Calculated properties

* Sr2Ti7O16 [R-3]: r2SCAN C15 26.6 GPa
* hexagonal Li3Sb [P63/mmc]: r2SCAN C11 77.2 GPa, C12 15.1 GPa, C13 1.5 GPa, C33 76.5 GPa, C44 17.2 GPa
* RbEuSiS4 [P2_12_12_1]: r²SCAN+rVV10 C11 50.5 GPa, C12 13.0 GPa, C13 12.2 GPa, C23 11.4 GPa, C33 45.1 GPa
* zirconium monosulfide [I4_1md]: r2SCAN C11 273 GPa, C12 94.7 GPa, C13 87.2 GPa, C33 246 GPa, C44 93.1 GPa, C66 136 GPa
* Y2FeAlO6 [P2_1/c]: r²SCAN+U C11 340 GPa, C12 143 GPa, C13 134 GPa, C22 323 GPa, C23 143 GPa, C33 323 GPa
* Zr2Ni2Cu [Immm]: r2SCAN C44 39.3 GPa, C55 39.3 GPa, C66 79.5 GPa
* Ba3AuIn [Fmmm]: r2SCAN C44 12.9 GPa, C55 8.4 GPa, C66 11.2 GPa
* LaCuSeS [P21/c]: r2SCAN C44 44.4 GPa, C55 33.3 GPa, C66 45.5 GPa, C15 2.0 GPa, C25 -1.9 GPa, C35 -4.7 GPa